Within r²SCAN, Cu3Se4Ti (P-43m, cubic) is found to have a relative width of the superconducting gap distribution on the Fermi surface (r2SCAN functional) of 29 %, a clean-limit coherence length (r2SCAN) of 107 nm, an intrinsic London penetration depth calculated with r²SCAN of 112 nm, a r2SCAN product λ⟨ω²⟩ of EPC constant and mean square phonon frequency of 210 meV² and an α²F-weighted log-average phonon energy from r2SCAN of 12.9 meV.